DFT results

With r2SCAN, we obtain for AlMnMo (space group No. 107) an E_hull of 134 meV/atom, an E_coh of 4.28 eV/atom, a DOS(EF) of 0.71 per eV per atom, a bare Sommerfeld coefficient of 5.04 mJ/(mol K²) and a density of 6.81 g/cm3.
In the lab, Nb3Sb (A15, Pm-3n) at ambient pressure shows a Sommerfeld coefficient of 4.4 mJ/(mol K²) (heat capacity). With PBEsol+DMFT, we obtain for A15 Nb₃Sb (under 8 GPa pressure) a γel of 3.924 mJ/(mol K²).
With PBEsol+DMFT, we obtain for C54 TiGe2 (space group Fddd) a γel of 2.826 mJ/(mol K²).
Calculations on PbNaCs₂P₂ (space group No. 72) with r2SCAN+rVV10 yield an E_hull of 93 meV/atom, an E_coh of 2.57 eV/atom, a DOS(EF) of 0.28 per eV per atom, a bare Sommerfeld coefficient of 3.96 mJ/(mol K²), a density of 4.75 g/cm3 and a heat of formation with spin-orbit effects included of -0.406 eV/atom.
With PBEsol+DMFT, we obtain for LiAgCu4Ga2S8 (space group Amm2) (remark: doubtful: the k-mesh, or the interpolation on it, may be too coarse) a γel of 23.12 mJ/(mol K²).
Calculations on CrInBaF₆ (space group No. 156) with r2SCAN+U yield a lattice vibrational entropy at 50 K of 38.7 J/(mol K), a lattice vibrational entropy at 100 K of 101.7 J/(mol K), a lattice vibrational entropy at 200 K of 204.3 J/(mol K), a lattice vibrational entropy at 298 K of 278.1 J/(mol K), a lattice vibrational entropy at 600 K of 423.9 J/(mol K) and a lattice vibrational entropy at 1000 K of 535.5 J/(mol K).
With r2SCAN, we obtain for Al₄PdEuSi₂ (space group No. 123) an E_hull of 0.0 meV/atom, an E_coh of 4.28 eV/atom, a DOS(EF) of 0.24 per eV per atom, a bare Sommerfeld coefficient of 4.64 mJ/(mol K²) and a density of 4.84 g/cm3.
Calculations on Ni₆Sc₂C (space group No. 225) with r2SCAN yield an E_hull of 7 meV/atom, an E_coh of 5.20 eV/atom, a DOS(EF) of 0.72 per eV per atom, a bare Sommerfeld coefficient of 15.30 mJ/(mol K²) and a density of 7.17 g/cm3.